Simulation summary

Task: estimate the hybrid DFT (HSE06) result for substitutional Cd on the As site in Cu3AsS4 [I-42m] (1 in 4).
Answer: density of states within about 0.4 eV of the Fermi level 0.347 states/eV per atom

Task: estimate the DFT (r2SCAN) result for La3Co4 [Immm].
Answer: states at the Fermi level per eV per atom of its element (La 5d) 0.29, states at the Fermi level per eV per atom of its element (La 4f) 0.023 and states at the Fermi level per eV per atom of its element (Co 3d) 0.23

Q: What does r2SCAN+rVV10 give for PbAsSe [Pnna]?
A: The density is 6.890 g/cm³, the mean distance to the nearest neighbour is 2.655 Å, the lattice constant a is 7.167 Å, the lattice constant b is 9.650 Å, the lattice constant c is 10.07 Å and the mean distance from the Pb site to its 4 nearest neighbours is 2.973 Å.

Q: What does hybrid DFT (HSE06) give for Li3DySe3 [R-3] (remark: 4f levels left out)?
A: The calculated band gap is 3.40 eV.

Task: estimate the HSE06 + SOC result for holes in C40 tungsten disilicide.
Answer: highest power factor over relaxation time (300 K) 9.0 ×10¹⁰ W/(m K² s), highest power factor over relaxation time (600 K) 33 ×10¹⁰ W/(m K² s) and highest power factor over relaxation time (900 K) 63 ×10¹⁰ W/(m K² s)

Task: estimate the PBEsol+DMFT at 600 K with a fixed double counting result for Y2Fe2CoIr [C2/m] (double counting: fixed, kelvin: 600).
Answer: magnetic ions' share of the states at the poorer edge of the gap by DMFT, taken as 0 if there is no gap or a wide band sets it 0.00 %

Task: estimate the r2SCAN+D4 result for AgHf2Te2 [I4/mmm] (remark: the magnetic order is undecided).
Answer: net magnetic moment 0.00 μB per atom

Task: estimate the DFT (r2SCAN) result for Ba3BiRh2O9 [P-3m1].
Answer: electrons per atom (filled shells, Ba 5p) 5.9, band centre from the Fermi level (filled shells, Ba 5p) -11.65 eV, electrons per atom (filled shells, Bi 6s) 1.5, band centre from the Fermi level (filled shells, Bi 6s) -8.37 eV, electrons per atom (filled shells, Bi 6p) 1.2 and band centre from the Fermi level (filled shells, Bi 6p) -5.27 eV

Task: estimate the DFT (r2SCAN) result for Cu2HgO3 [Pmmn].
Answer: calculated band gap 0.00 eV

Task: estimate the r2SCAN+rVV10 result for Th8Co3IrSe4 [R-3m].
Answer: formation energy -1.08 eV per atom

Task: estimate the DFT (r2SCAN) result for Sr3CuRhO6 [C2/c].
Answer: mean Bader charge (Sr) 1.59 e, mean Bader charge (Cu) 1.06 e, mean Bader charge (Rh) 1.50 e and mean Bader charge (O) -1.22 e

Task: estimate the r2SCAN+rVV10 result for C15H18N2O [P-1].
Answer: field gradient Vzz (O) 17.1 ×10²¹ V/m², field gradient's asymmetry (O) 0.74, quadrupole coupling size (O) 10.6 MHz and highest NQR line (O) 2.92 MHz

Task: estimate the r2SCAN+rVV10 shifted to the HSE06 gap result for CsEr6CI12 [R-3] (remark: 4f levels left out).
Answer: calculated onset above band gap 0.05 eV, onset of direct absorption at 10 per μm 1.01 eV, direct absorption at 589 nm 0.00 per μm and efficiency of an ideal solar cell 0.5 μm thick by direct absorption 19.0 %

Q: What does hybrid DFT (HSE06) give for KMg4As3 [R-3m] (on the lattice of KMg4Sb3)?
A: The calculated band gap is 0.86 eV.

Task: estimate the DFT (r2SCAN) result for MnFeCo2 [Fm-3m].
Answer: largest atomic moment 3.15 μB, magnetisation 2.31 T, size of the spin polarisation at Fermi level 21 % and lead of parallel spins over the best other order 260 meV per magnetic atom

Q: What does DFT (r2SCAN) give for Ta2PbB2 [Pmmn]?
A: The density is 12.65 g/cm³, the cohesive energy is 6.71 eV/atom and the states at Fermi level is 0.334 per eV per atom.

Q: What does DFT (PBEsol) give for TaWNb2Si4As4 [I4mm]?
A: The formation energy is -0.54 eV per atom.

Q: What does DFT (r2SCAN) give for GdNiGe [Pnma]?
A: The shear modulus is 58 GPa and the Young's modulus is 147 GPa.

Task: estimate the PET-OMat-S (machine-learned potential) result for LaCu4 [I4/mmm].
Answer: formation energy -0.08 eV per atom

Q: What does DFT (r2SCAN) give for LaAgAu [Immm]?
A: The electrons per atom (filled shells, La 5d) is 2.2, the band centre from the Fermi level (filled shells, La 5d) is -2.40 eV, the electrons per atom (filled shells, La 4f) is 0.2, the band centre from the Fermi level (filled shells, La 4f) is -2.07 eV, the electrons per atom (filled shells, Ag 4d) is 9.8 and the band centre from the Fermi level (filled shells, Ag 4d) is -5.08 eV.

Task: estimate the hybrid DFT (HSE06) result for Mo3N2Cl11 [Pca21].
Answer: sizes of the largest moments within atomic spheres (Mo) 0.54 μB

Q: What does DFT (r2SCAN) give for Ce5Sn3 [P63/mcm]?
A: The net magnetic moment is 1.00 μB per atom.

Task: estimate the r2SCAN+rVV10 result for Ca2I3Cl [C2/m].
Answer: mean Bader basin volume (Ca) 14.2 Å³, mean Bader basin volume (I) 52.1 Å³ and mean Bader basin volume (Cl) 37.1 Å³

Q: What does DFT (r2SCAN) give for Sr5InSi2 [I4/mcm]?
A: The volume is 34.9 Å³ per atom.